## triclinic K₂Mg(H₂P₂O₇)₂·2H₂O in P1̄, triclinic
r²SCAN results
mean K on-site force constant: 29 N/m
mean Mg on-site force constant: 175 N/m
mean H on-site force constant: 219 N/m
mean P on-site force constant: 1054 N/m
mean O on-site force constant: 416 N/m

## Er2Be2GeO7 in P-421m
r²SCAN results
mean Er on-site force constant: 221 N/m
mean Be on-site force constant: 288 N/m
mean Ge on-site force constant: 650 N/m
mean O on-site force constant: 273 N/m

## PrPdZn in P-62m
r²SCAN results
mean Pr on-site force constant: 86 N/m
mean Pd on-site force constant: 66 N/m
mean Zn on-site force constant: 52 N/m

## BP3N6 in P21/c
r²SCAN results
mean B on-site force constant: 410 N/m
mean P on-site force constant: 805 N/m
mean N on-site force constant: 511 N/m

## triclinic S₃SiTl₂ in P1̄, triclinic
r2SCAN+rVV10 results
mean Tl on-site force constant: 28 N/m
mean Si on-site force constant: 301 N/m
mean S on-site force constant: 134 N/m

## CaNi2F6 in P-31m
r2SCAN+U results
mean Ca on-site force constant: 140 N/m
mean Ni on-site force constant: 248 N/m
mean F on-site force constant: 115 N/m

## LiLa2ReO6 in P21/c
r²SCAN results
mean Li on-site force constant: 47 N/m
mean La on-site force constant: 167 N/m
mean Re on-site force constant: 582 N/m
mean O on-site force constant: 171 N/m

## monoclinic Bi₂O₂Se₃Sr₂ in C2/m, monoclinic
r²SCAN results
mean Sr on-site force constant: 88 N/m
mean Bi on-site force constant: 152 N/m
mean O on-site force constant: 146 N/m
mean Se on-site force constant: 63 N/m

## Ir3Si2 in P-3m1
r²SCAN results
mean Ir on-site force constant: 277 N/m
mean Si on-site force constant: 213 N/m

## tetragonal Cl₉CsMn₄ in I4₁/a, tetragonal
r2SCAN+U+rVV10 results
mean Cs on-site force constant: 20 N/m
mean Mn on-site force constant: 90 N/m
mean Cl on-site force constant: 67 N/m

## Mn5SnO12 in C2/m
r2SCAN+U+rVV10 results
mean Mn on-site force constant: 444 N/m
mean Sn on-site force constant: 456 N/m
mean O on-site force constant: 242 N/m

## orthorhombic AgCs₂NbS₄ in Fddd, orthorhombic
r2SCAN+rVV10 results
mean Cs on-site force constant: 27 N/m
mean Ag on-site force constant: 68 N/m
mean Nb on-site force constant: 410 N/m
mean S on-site force constant: 126 N/m

## tetragonal AgCuSe₄SnZn in I4̄, tetragonal
r2SCAN+rVV10 results
mean Ag on-site force constant: 58 N/m
mean Cu on-site force constant: 61 N/m
mean Zn on-site force constant: 98 N/m
mean Sn on-site force constant: 172 N/m
mean Se on-site force constant: 128 N/m

## fcc Ca in Fm-3m
r²SCAN results
mean Ca on-site force constant: 33 N/m

## tetragonal CrNNb in P4/nmm, tetragonal
r²SCAN results
mean Cr on-site force constant: 217 N/m
mean Nb on-site force constant: 265 N/m
mean N on-site force constant: 253 N/m

## orthorhombic AuBaLaSSe₂ in Cmcm, orthorhombic
r2SCAN+rVV10 results
mean Ba on-site force constant: 60 N/m
mean La on-site force constant: 119 N/m
mean Au on-site force constant: 42 N/m
mean Se on-site force constant: 83 N/m
mean S on-site force constant: 93 N/m